Within r²SCAN, the 119Sn Mössbauer spectrum of In6SnBi (P4/mmm) is found to have an isomer shift against CaSnO3 or SnO2 (Sn) of 2.81 mm/s, a quadrupole splitting (Sn) of 0.25 mm/s, a field gradient Vzz (Sn) of -3.03 ×10²¹ V/m² and a field gradient's asymmetry (Sn) of 0.00.
Within r²SCAN, recoil-free γ-ray resonance absorption by tin-119 in tetragonal ScRhIrSn (No. 119) is found to have an isomer shift against CaSnO3 or SnO2 (Sn) of 1.30 mm/s, a quadrupole splitting (Sn) of -0.06 mm/s, a field gradient Vzz (Sn) of 0.75 ×10²¹ V/m² and a field gradient's asymmetry (Sn) of 0.00.
Recoil-free γ-ray resonance absorption by tin-119 in rhombohedral La2NiSnO6 (No. 148) was studied in r²SCAN, where its isomer shift against CaSnO3 or SnO2 (Sn) equals 0.17 mm/s, its quadrupole splitting (Sn) equals -0.17 mm/s, its field gradient Vzz (Sn) equals 2.05 ×10²¹ V/m² and its field gradient's asymmetry (Sn) equals 0.01.
Recoil-free γ-ray resonance absorption by tin-119 in tetragonal Sc5SnSe4 (No. 87) was studied in r²SCAN, where its isomer shift against CaSnO3 or SnO2 (Sn) equals 1.90 mm/s, its quadrupole splitting (Sn) equals -0.06 mm/s, its field gradient Vzz (Sn) equals 0.72 ×10²¹ V/m² and its field gradient's asymmetry (Sn) equals 0.00.
Recoil-free γ-ray resonance absorption by tin-119 in tetragonal Y2Ag2Sn (No. 127) was studied in r²SCAN, where its isomer shift against CaSnO3 or SnO2 (Sn) equals 1.86 mm/s, its quadrupole splitting (Sn) equals -0.49 mm/s, its field gradient Vzz (Sn) equals 5.94 ×10²¹ V/m² and its field gradient's asymmetry (Sn) equals 0.00.